Simulation summary

| Formula | Space group | Functional | Result |
|---|---|---|---|
| monoclinic AgAuSb₃ | C2, no. 5 | PBE | cell volume (Z = 4) 520.4 Å³ |
| monoclinic ZnRhMg | Pm, no. 6 | vdW-DF2 | cell volume (Z = 2) 98.96 Å³ |
| NaBeP | P-6m2 | PBEsol | cell volume 51.48 Å³; number of atoms in the cell 3 |
| tetragonal Os₄Ho₅Ge₁₀ | P4/mbm, no. 127 | r²SCAN | cell volume (Z = 2) 723.5 Å³ |
| tetragonal MgLiN | P4/nmm, no. 129 | rev-vdW-DF2 | cell volume (Z = 2) 56.22 Å³ |
| hexagonal Ir₃Mn | P6₃/mmc, no. 194 | r²SCAN | cell volume (Z = 2) 111.2 Å³ |
| VPd3Cu2 | P4/mmm | r²SCAN | cell volume 81.96 Å³; number of atoms in the cell 6 |
| tetragonal PbNb₈ | I4/mmm, no. 139 | PET-OMAD-S (machine-learned potential) | cell volume 329.3 Å³; number of atoms in the cell 18; volume per atom 18.29 Å³ |
| inverse Heusler GaCoFe₂ | - | LDA | cell volume (16 atoms) 172.8 Å³ |
| LaNi2Ge2 | I4/mmm | WC | cell volume (Z = 2) 170.1 Å³ |
| cubic diamond (C) | - | LDA | cell volume 44.05 Å³; number of atoms in the cell 8 |
| BaCaHf2O6 | P4/mmm | SevenNet-l3i5 (machine-learned potential) | cell volume 143.2 Å³; number of formula units Z 1 |
| orthorhombic VInO₄ | Cmmm, no. 65 | MACE-MPA-0 (machine-learned potential) | cell volume (12 atoms) 140.8 Å³ |
| β1-NiZn | P4/mmm | r²SCAN | cell volume 23.20 Å³; number of atoms in the cell 2 |
| tetragonal KHCl₂ | I4/mcm, no. 140 | PET-MAD-S 1.6 (machine-learned potential) | cell volume (Z = 4) 375.4 Å³; volume per atom 23.46 Å³ |
| orthorhombic LiAg₉ | Pmmm, no. 47 | HSE06 | cell volume (Z = 1) 175.4 Å³ |
| tetragonal Al₃CuSb₂Te₂ | P4̄m2, no. 115 | PBEsol | cell volume 224.1 Å³; number of atoms in the cell 8 |
| kyanite (Al₂SiO₅) | - | PBE+D3 | cell volume (Z = 4) 298.5 Å³ |
| monoclinic SnGeS₂Se₂ | Cm, no. 8 | SevenNet-0+D3(BJ) (machine-learned potential) | cell volume 272.1 Å³; number of formula units Z 2 |
| tetragonal Pd₃Sb | I4/mmm, no. 139 | r²SCAN | cell volume (Z = 4) 260.2 Å³ |
| hexagonal GeZrN₂ | P6̄m2, no. 187 | PBE | cell volume (4 atoms) 52.50 Å³ |
| orthorhombic InCa₃NSb₂ | Immm, no. 71 | MACE-MPA-0 (machine-learned potential) | cell volume (Z = 2) 351.1 Å³ |
| rhombohedral Al₂ZnS₄ | R3̄m, no. 166 | r²SCAN+D3(BJ) | cell volume (hexagonal axes) 417.9 Å³; number of formula units Z 3; volume per atom 19.90 Å³ |
| monoclinic Co₂Ni₃Zn₂Se₇ | C2, no. 5 | r²SCAN | cell volume (28 atoms) 589.1 Å³ |
| orthorhombic Ga₃As₂Sb | Imm2, no. 44 | MACE-MPA-0 (machine-learned potential) | cell volume 307.2 Å³; number of atoms in the cell 12 |
| hexagonal Ge | P6̄2m, no. 189 | LAK | cell volume 180.1 Å³; number of atoms in the cell 9; volume per atom 20.02 Å³ |
| monoclinic Cd₂KBr₅ | P2₁/m, no. 11 | r²SCAN+rVV10 | cell volume 531.5 Å³; number of atoms in the cell 16; volume per atom 33.22 Å³ |
| orthorhombic ordered YIn₁.₅Al₁.₅ | Pmmm, no. 47 | optB88-vdW | cell volume 178.2 Å³; number of atoms in the cell 8; volume per atom 22.27 Å³ |
| tetragonal Al₂Ir₃Ti | P4/mmm, no. 123 | r²SCAN | cell volume (6 atoms) 83.58 Å³ |
| 1T-NbTe₂ | P3̄m1, no. 164 | optB86b-vdW | cell volume (3 atoms) 79.35 Å³ |
| cubic Ga₃BN₄ | P4̄3m, no. 215 | MACE-MPA-0+D3(BJ) (machine-learned potential) | cell volume 77.55 Å³; number of formula units Z 1 |
| orthorhombic Hf₂SiGe | Pmmm, no. 47 | PBEsol | cell volume 70.59 Å³; number of formula units Z 1 |